| compound | symmetry | system | functional | remark | result | measured |
|---|---|---|---|---|---|---|
| WC (11-20) covered by W2C (010) | - | - | r²SCAN+rVV10 | - | work of interfacial separation 5.82 J m⁻²; shortest nearest-neighbor distance across the interface 2.07 angstrom; junction contact potential -0.06 eV | - |
| C16H16F3NO4 | P-1 | - | DFT (r2SCAN) | - | r2SCAN-calculated gap in the absence of spin-orbit effects 2.80 eV | - |
| B12 Ba8 Ga10 O41 | P-1 | - | DFT (r2SCAN) | - | VB1–VB2 splitting 0.00 eV | - |
| Sc1 Se1 Te1 | Cmcm | - | r²SCAN+rVV10 | - | crystal density 5.26 g cm⁻³; energy above the convex hull of competing phases 68 meV atom⁻¹; cohesive energy per atom 4.57 eV/atom; total DOS at the Fermi energy 0.20 per eV per atom | - |
| Zr3GeO8 (101) covered by PtSi (100) | - | - | r²SCAN+rVV10 | - | shortest nearest-neighbor distance across the interface 1.65 angstrom; interfacial dipole energy 1.09 eV | - |
| H1 K3 Mo1 O1 S4 | Pmn2_1 | - | r²SCAN+rVV10 | - | one-dimensional r.m.s. amplitude of vibration of potassium atoms at 298 K 0.155 angstrom; one-dimensional r.m.s. amplitude of vibration of molybdenum atoms at 298 K 0.118 angstrom; one-dimensional r.m.s. amplitude of vibration of oxygen atoms at 298 K 0.153 angstrom; one-dimensional r.m.s. amplitude of vibration of hydrogen atoms at 298 K 0.241 angstrom; one-dimensional r.m.s. amplitude of vibration of sulfur atoms at 298 K 0.150 angstrom | - |
| Pd1 Te5 | P2/m | - | r²SCAN+rVV10 | - | ΔHf -0.14 eV/atom | - |
| TlSbTeSe | R3m | - | r²SCAN+rVV10 | - | Bader partial charge averaged over Tl sites 0.49 e; Bader partial charge averaged over Sb sites 0.82 e; Bader partial charge averaged over Te sites -0.52 e; Bader partial charge averaged over Se sites -0.79 e | - |
| Ag1 Cu1 Fe1 O4 | C2/m | - | r²SCAN+U shifted to the HSE06 gap | - | theoretical absorption onset energy minus bandgap 0.25 eV; lowest photon energy with direct absorption coefficient α_dir ≥ 10 μm⁻¹ 1.40 eV; direct-transition absorption coefficient α(589 nm) 52 per μm; ideal solar cell efficiency for a 0.5 μm thick absorber with direct absorption only 23.8 % | - |
| PdCu3 (111)/B6O (0001), fit 3 | - | - | r²SCAN+rVV10 with HSE06 band edges | this method failed a lab check: a barrier's change between two metals on one substrate | n-type SBH 0.528 eV; p-type SBH 2.28 eV | - |
| monoclinic chromium(III) chloride | - | - | r²SCAN + SOC | - | spin-only magnetisation 0.39 T | CrCl3 (phase not stated): saturation magnetisation 0.388 T |
| Ga4Al2N4SbP | Cm | +1.5% biaxial strain in the (100) plane | DFT-PBEsol | - | atomic volume 14.8 Å^3/atom | - |
| Cr2 V1 | Cmcm | - | OFR2 | - | D(E) averaged from about 0.2 eV below to about 0.2 eV above EF 0.540 states/eV per atom | - |
| Cu1 Ge6 Ho2 | Amm2 | - | DFT (r2SCAN) | - | real permittivity ε′ at 633 nm -5.5; imaginary dielectric function ε2(633 nm) 24 | - |
| ScRh6Ir | P4/mmm | - | DFT (r2SCAN) | - | Bader partial charge averaged over Sc sites 1.59 e; Bader partial charge averaged over Rh sites -0.24 e; Bader partial charge averaged over Ir sites -0.14 e | - |
| Ga2 Rh1 Sc2 | P4/mbm | - | DFT (r2SCAN) | - | main component Vzz of the EFG tensor at Ga -2.11 ×10²¹ V/m²; ηQ(Ga) 0.20; size of the Ga NMR quadrupolar coupling CQ 8.71 MHz; highest NQR transition frequency for Ga 4.38 MHz | - |
| orthorhombic perovskite PbRuO3 | Pnma | - | DFT (r2SCAN) | - | magnitude of ms(Ru) with SOC 1.10 μB; magnitude of ms(O) with SOC 0.17 μB; total spin mag. moment incl. SO coupling 1.99 μB per formula unit | - |
| FeCoIr2Be2Si2 | P-4m2 | - | DFT (r2SCAN) | - | spectral reflectance R(λ) at 450 nm 43 %; spectral reflectance R(λ) at 550 nm 45 %; spectral reflectance R(λ) at 633 nm 46 %; spectral reflectance R(λ) at 650 nm 46 % | - |
| Ba1 Mg17 Y1 | R3m | - | DFT (r2SCAN) | - | average Bader volume per Ba atom 31.3 Å^3; average Bader volume per Y atom 25.1 Å^3; average Bader volume per Mg atom 20.2 Å^3 | - |
| S1 Se3 Sn1 Zr1 | - | atomically thin sheet, +1% in-plane uniaxial strain perpendicular to the shortest lattice vector | DFT (r2SCAN) | - | a-axis lattice constant 3.761 angstrom; b-axis lattice constant 6.773 angstrom; mean nearest-neighbour distance 2.582 angstrom; out-of-plane distance between the outermost atoms 3.106 angstrom; longest Sn–neighbour distance in the first coordination sphere 3.147 angstrom; in-plane transverse strain -0.270 % | - |
| Mg1 O2 Zn1 | Cmmm | - | HSE06+BSE | - | real part of the complex refractive index at 589 nm with excitonic effects 1.933 | - |
| Pb/AlGaAs2 (110) Schottky contact | - | - | r²SCAN with HSE06 band edges | this method failed a lab check: a barrier's change between two contacts on one III–V crystal; this method failed a lab check: a barrier's change between two nitrides or other such compounds on Si or Ge | n-type SBH 1.16 eV; p-type SBH 0.57 eV | - |
| Mg4 Rh5 Sn1 | P4/mmm | - | DFT (r2SCAN) | - | N(EF) including spin-orbit coupling 0.32 per eV per atom | - |
| In3SnO6 | R-3 | (0001) surface | DFT (r2SCAN) | - | surface energy 0.03 J m⁻² | - |